Computed values

With DFT-PBEsol, we obtain for Mg<sub>2</sub>Y [I4/mmm, tetragonal] a lowest optical phonon at the zone centre (negative if imaginary) of 153.9 cm⁻¹, a mean linear thermal expansion coefficient at 300 K of 16.68 10⁻⁶/K, a mean Grüneisen parameter at 300 K of 1.261, a heat capacity at constant pressure at 300 K of 74.46 J/(mol K) and an entropy at 298.15 K of 107.10 J/(mol K). As measured, TiN (B1, Fm-3m) has a standard entropy of 30.3 J/(mol K) (298.15 K). As measured, TiN (Fm-3m) has a linear thermal expansion coefficient of 9.4 10⁻⁶/K (mean) and a heat capacity of 36.2 J/(mol K). With DFT-r2SCAN, we obtain for titanium nitride (TiN) [Pm-3m, cubic] a lowest optical phonon at the zone centre (negative if imaginary) of 179.2 cm⁻¹, a mean linear thermal expansion coefficient at 300 K of 9.882 10⁻⁶/K, a mean Grüneisen parameter at 300 K of 2.189, a heat capacity at constant pressure at 300 K of 42.68 J/(mol K) and an entropy at 298.15 K of 40.22 J/(mol K).